DFT results

Q: What does r²SCAN+rVV10 give for CrNiTe2 (space group P2_1/c)?
A: The Bader partial charge averaged over Ni sites is -0.17 e, the Bader partial charge averaged over Cr sites is 0.90 e and the Bader partial charge averaged over Te sites is -0.37 e.

Q: What does DFT-r2SCAN give for Al2ZnZr3 (space group P4/mmm)?
A: The Bader partial charge averaged over Zr sites is 0.84 e, the Bader partial charge averaged over Zn sites is -0.98 e and the Bader partial charge averaged over Al sites is -0.78 e.

Task: estimate the r²SCAN+rVV10 result for GaYRb2Br6 (space group P2_1/c).
Answer: Bader partial charge averaged over Rb sites 0.86 e, Bader partial charge averaged over Y sites 2.08 e, Bader partial charge averaged over Ga sites 0.69 e and Bader partial charge averaged over Br sites -0.75 e

Task: estimate the DFT-r2SCAN result for Au6AgCa2 (space group P-3m1).
Answer: Bader partial charge averaged over Ca sites 1.48 e, Bader partial charge averaged over Ag sites -0.05 e and Bader partial charge averaged over Au sites -0.49 e

Q: What does DFT-r2SCAN give for ordered SrIn0.5Ga2Al1.5 (space group P-4m2)?
A: The Bader partial charge averaged over Sr sites is 1.37 e, the Bader partial charge averaged over In sites is -0.16 e, the Bader partial charge averaged over Ga sites is -1.27 e and the Bader partial charge averaged over Al sites is 0.83 e.

Q: What does r²SCAN+U give for Mo3KCs2F12 (space group R-3m)?
A: The Bader partial charge averaged over Cs sites is 0.95 e, the Bader partial charge averaged over K sites is 0.91 e, the Bader partial charge averaged over Mo sites is 2.18 e and the Bader partial charge averaged over F sites is -0.78 e.

Task: estimate the r²SCAN+rVV10 result for K3AuS2 (space group R-3c).
Answer: Bader partial charge averaged over K sites 0.80 e, Bader partial charge averaged over Au sites -0.19 e and Bader partial charge averaged over S sites -1.11 e

Task: estimate the DFT-r2SCAN result for Ti4ZnC2Bi (space group P-6m2).
Answer: Bader partial charge averaged over Ti sites 1.48 e, Bader partial charge averaged over Zn sites -0.89 e, Bader partial charge averaged over C sites -2.14 e and Bader partial charge averaged over Bi sites -0.77 e

Q: What does DFT-r2SCAN give for Ag2CaGeF8 (space group P2/m)?
A: The Bader partial charge averaged over Ag sites is 0.81 e, the Bader partial charge averaged over Ca sites is 1.71 e, the Bader partial charge averaged over Ge sites is 2.79 e and the Bader partial charge averaged over F sites is -0.76 e.

Q: What does DFT-r2SCAN give for YCa14Sr (space group Amm2)?
A: The Bader partial charge averaged over Sr sites is 0.81 e and the Bader partial charge averaged over Y sites is -3.65 e.

Q: What does DFT-r2SCAN give for Ba5Pt2O11 (space group C2/c)?
A: The Bader partial charge averaged over Ba sites is 1.60 e, the Bader partial charge averaged over Pt sites is 1.69 e and the Bader partial charge averaged over O sites is -1.03 e.

Task: estimate the DFT-r2SCAN result for La2Pd4AuSi3 (space group P-4m2).
Answer: Bader partial charge averaged over La sites 1.66 e, Bader partial charge averaged over Pd sites -0.82 e, Bader partial charge averaged over Au sites -0.59 e and Bader partial charge averaged over Si sites 0.19 e

Task: estimate the DFT-r2SCAN result for Au2Ca3Sb (space group P-3m1).
Answer: Bader partial charge averaged over Ca sites 1.40 e, Bader partial charge averaged over Au sites -1.26 e and Bader partial charge averaged over Sb sites -1.69 e

Task: estimate the DFT-r2SCAN result for Pd6CrTe (space group P4/mmm).
Answer: Bader partial charge averaged over Cr sites 1.01 e, Bader partial charge averaged over Pd sites -0.23 e and Bader partial charge averaged over Te sites 0.35 e

Task: estimate the DFT-r2SCAN result for AlTa5 (space group Cmmm).
Answer: Bader partial charge averaged over Ta sites -0.01 e and Bader partial charge averaged over Al sites 0.04 e

Task: estimate the r²SCAN+rVV10 result for Rb3Y2ScS6 (space group C2/m).
Answer: Bader partial charge averaged over Rb sites 0.79 e, Bader partial charge averaged over Y sites 2.03 e, Bader partial charge averaged over Sc sites 1.91 e and Bader partial charge averaged over S sites -1.39 e